| formula | space group | method | result |
|---|---|---|---|
| tetragonal NaCd₂GaS₄ | I4̄2m | r2SCAN+D3(BJ) | volume of the conventional unit cell 380.3 Å³; number of atoms in the cell 16 |
| Cu3Au-type Pt₃Zn | - | CHGNet 0.3.0 (machine-learned potential) | unit-cell volume 60.86 Å³; number of atoms in the cell 4 |
| monoclinic CH₄N₂O | P2₁/c | MACE-MPA-0+D3(BJ) (machine-learned potential) | unit cell volume (Z = 4) 307.2 Å³ |
| cubic Zr₃NbNi₂ | Fd3̄m | DFT-r2SCAN | cell volume (Z = 16) 1713 Å³; volume per atom 17.84 Å³ |